Simulation summary

compound; space group; theory; deformation potential Ξ of the conduction band [eV]
orthorhombic CsZnAuSe2; #67; strained cells' levels (r²SCAN, without spin-orbit coupling); 2.6
Ga4GeSb2Te; I-42m; strained cells' levels (r²SCAN, without spin-orbit coupling); 5.3